Simulation summary

r2SCAN predicts that K<sub>2</sub>Mg(H<sub>2</sub>P<sub>2</sub>O<sub>7</sub>)<sub>2</sub>·2H<sub>2</sub>O (P-1, No. 2) has an average on-site IFC (K) of 29 N/m, an average on-site IFC (Mg) of 175 N/m, an average on-site IFC (H) of 219 N/m, an average on-site IFC (P) of 1054 N/m and an average on-site IFC (O) of 416 N/m.
r2SCAN+rVV10 gives amorphous Al<sub>0.77</sub>La<sub>0.18</sub>Si<sub>0.05</sub>O<sub>1.53</sub> (remark: a learned potential made the glass) a glass-limit thermal conductivity at 300 K from Cahill's formula of 1.1 W m-1 K-1, a Cahill minimum lattice thermal conductivity κ<sub>min</sub> at high temperature of 1.4 W m-1 K-1, a v<sub>L</sub> of 6.32 km s⁻¹ and a transverse sound velocity v<sub>t</sub> of 3.36 km s⁻¹.